crystal	functional	remark	energy per unit area required to separate the layers [J/m²]
LuTe$_3$ (2L)	r2SCAN+rVV10	this method failed a lab check: work of separation	0.385